Computed values

| Formula | Symmetry | Method | Result |
|---|---|---|---|
| Li5Cu2Fe5O12 | C2 | DFT-r2SCAN | conventional cell volume 441.6 Å³; number of atoms in the cell 48 |
| LiTiW3Si8N16 | P-6m2 | DFT-r2SCAN | volume of the unit cell 310.9 Å³; number of formula units Z 1; volume per atom 10.72 Å³ |
| Rb2Hg3PbBi4 | P4mm | r²SCAN+rVV10 | volume of the unit cell 338.6 Å³; number of atoms in the cell 10; volume per atom 33.86 Å³ |
| LaCuTiO4 | Cmme | DFT-r2SCAN | volume of the unit cell 375.2 Å³; number of atoms in the cell 28 |
| RhAuIn2 | P21 | DFT-r2SCAN | volume of the unit cell (8 atoms) 147.0 Å³ |
| Zr2CN | P4/mmm | PW91 | cell volume V 50.32 Å³; number of atoms in the cell 4 |
| Ca3Ag6Sn5 | Immm | DFT-r2SCAN | unit-cell volume 649.0 Å³; number of atoms in the cell 28 |
| Mg2ScZn | I4/mmm | MACE-MPA-0 (machine-learned potential) | unit cell volume 329.0 Å³; number of atoms in the cell 16 |
| Mg4ZnCdO6 | Pm | MACE-MPA-0 (machine-learned potential) | unit cell volume 124.9 Å³; number of atoms in the cell 12 |
| ZrAgGa | F-43m | DFT-PBEsol | cell volume V 239.1 Å³; number of atoms in the cell 12 |
| SrPbTe2 | I41/amd | r²SCAN+rVV10 | conventional cell volume 571.8 Å³; number of formula units Z 4; volume per atom 35.74 Å³ |
| γ-nickel | - | DFT-PBEsol | cell volume V (4 atoms) 41.45 Å³ |